Simulation summary

[r2SCAN meta-GGA] NaDyS2 in R-3m: nearest neighbours (Dy–S) = 2.74 Å, nearest neighbours (Na–S) = 2.91 Å
[r2SCAN meta-GGA] KHg3F7 in C2/m: nearest neighbours (Hg–F) = 2.24 Å, nearest neighbours (K–F) = 2.55 Å
[r2SCAN meta-GGA] YNi2Zn5 in Immm: nearest neighbours (Ni–Zn) = 2.38 Å, nearest neighbours (Y–Ni) = 2.93 Å
[r2SCAN meta-GGA] BaCu2InS4 in I-42m: nearest neighbours (Cu–S) = 2.40 Å, nearest neighbours (In–S) = 2.48 Å, nearest neighbours (Ba–S) = 3.11 Å